Calculated properties

With LDA, we obtain for Mg3Ca (Pm-3m) (on the lattice of Mg3Y) (remark: doubtful) an average Fermi velocity of 6.832 10⁵ m/s. With PBEsol, we obtain for Au2CuZn (P4/mmm, tetragonal) (remark: doubtful) an average Fermi velocity of 11.52 10⁵ m/s. Calculations on L12 PtPd3 ((001) in-plane biaxial strain of -2%) with HSE06 (remark: doubtful) yield an average Fermi velocity of 3.246 10⁵ m/s. Calculations on B11 TiAg (P4/nmm) with revTPSS (remark: doubtful) yield an average Fermi velocity of 4.031 10⁵ m/s. With r²SCAN+SOC, we obtain for Ba2CaAl (P4/mmm, tetragonal) (with the lattice vectors of Sr2CaAl) (remark: doubtful) an average Fermi velocity of 3.242 10⁵ m/s. With r²SCAN+rVV10, we obtain for PtNiCu2 (P4/mmm, tetragonal) (remark: doubtful) an average Fermi velocity of 2.744 10⁵ m/s. With PBEsol, we obtain for LaHf2Ni (P4/mmm, tetragonal) (remark: doubtful) an average Fermi velocity of 2.828 10⁵ m/s. With rSCAN, we obtain for rock-salt CdSe (strained +1.8% in shear between [110] and [001]) an average Fermi velocity of 3.189 10⁵ m/s, an E_strain of 0.731 meV atom⁻¹ and a shear stress of 0.562 GPa. With r²SCAN+SOC, we obtain for NiAs-type ScTe (ε = +3% along [11-20], all other strain components zero) (remark: doubtful) an average Fermi velocity of 2.791 10⁵ m/s. With r²SCAN, we obtain for CdAg (R-3m, rhombohedral) (remark: doubtful) an average Fermi velocity of 13.55 10⁵ m/s. Calculations on ZrZnAl2 (P4/mmm, tetragonal) with PBEsol (remark: doubtful) yield an average Fermi velocity of 8.042 10⁵ m/s. Calculations on PdIn (Pm-3m) (+3.6% biaxial strain in the (110) plane) with HSE06 (remark: doubtful) yield an average Fermi velocity of 13.48 10⁵ m/s. With PBEsol, we obtain for HfSi (P63/mmc, hexagonal) (remark: doubtful) an average Fermi velocity of 5.033 10⁵ m/s. Calculations on BaPt3 (R-3m, rhombohedral) with LDA (remark: doubtful) yield an average Fermi velocity of 5.621 10⁵ m/s. With r²SCAN, we obtain for Ca2AgIn (P4/mmm, tetragonal) (remark: doubtful) an average Fermi velocity of 5.052 10⁵ m/s. With revTPSS, we obtain for SnGe (C2/m, monoclinic) ((010) in-plane biaxial strain of -2.4%) (remark: doubtful) an average Fermi velocity of 9.188 10⁵ m/s.